Computed values

According to r2SCAN, GeSe2 [I-42d] (+3% biaxial strain in the (110) plane, other dimensions held) has a lowest ω_opt(Γ) (< 0 if imaginary) of 52.10 cm-1, a ⟨ε∞⟩ of 6.224 and a zero-frequency electronic refractive index (directional average) of 2.495. Experiment gives unstrained GeSe2 (phase not stated) a refractive index of 3.32 (at 589 nm, greatest principal value).
According to MACE-MPA-0 (machine-learned potential), TiVGaAl [Pmmm] has a lowest ω_opt(Γ) (< 0 if imaginary) of 165.5 cm-1.
At the PBEsol level, Ba2BiInS5 [No. 36] shows a lowest ω_opt(Γ) (< 0 if imaginary) of 39.55 cm-1.
According to PET-OMAD-S (machine-learned potential), C5Si3 [No. 8] has a lowest ω_opt(Γ) (< 0 if imaginary) of 264.9 cm-1.
According to r2SCAN, InSnAs [No. 216] has a lowest ω_opt(Γ) (< 0 if imaginary) of 39.48 cm-1.
According to r2SCAN, lanthanum oxyselenide (La2O2Se) [No. 164] (at a pressure of 2 GPa) has a lowest ω_opt(Γ) (< 0 if imaginary) of 104.9 cm-1, a κl,avg (300 K) of 12.30 W m-1 K-1, a κL perpendicular to c at 300 K of 13.05 W m-1 K-1, a lattice thermal conductivity κL along c at 300 K of 10.80 W m-1 K-1 and a mean phonon thermal conductivity κph at 300 K, excluding phonon-isotope scattering of 12.58 W m-1 K-1.
According to PET-MAD-S 1.6 (machine-learned potential), BaAg2GaGe [No. 119] has a lowest ω_opt(Γ) (< 0 if imaginary) of 25.53 cm-1.
According to PET-MAD-S 1.6 (machine-learned potential), lithium zinc arsenide (LiZnAs) [No. 129] has a lowest ω_opt(Γ) (< 0 if imaginary) of 94.78 cm-1.
According to PBEsol, titanium arsenide (TiAs) [No. 187] has a lowest ω_opt(Γ) (< 0 if imaginary) of 262.2 cm-1.
According to MACE-MPA-0 (machine-learned potential), Ga2STe2 [No. 109] has a lowest ω_opt(Γ) (< 0 if imaginary) of 45.06 cm-1.
At the PBEsol level, ordered AlP0.6Sb0.4 [No. 160] shows a lowest ω_opt(Γ) (< 0 if imaginary) of 38.88 cm-1.
According to HSE06, Li2HgSiSe4 [No. 82] has a lowest ω_opt(Γ) (< 0 if imaginary) of 46.71 cm-1.
At the PBEsol level, CoPt8 [No. 139] ((001) plane strained biaxially by +1.5%) shows a lowest ω_opt(Γ) (< 0 if imaginary) of 84.11 cm-1.
At the rVV10 level, TiHfTaSe6 [P3m1] shows a lowest ω_opt(Γ) (< 0 if imaginary) of 19.46 cm-1.
According to PBEsol, V5Pd [No. 65] (-2.25% uniaxial strain parallel to [001]) has a lowest ω_opt(Γ) (< 0 if imaginary) of 135.9 cm-1.
According to PET-OMat-S (machine-learned potential), InGaNBi [No. 6] has a lowest ω_opt(Γ) (< 0 if imaginary) of 24.23 cm-1.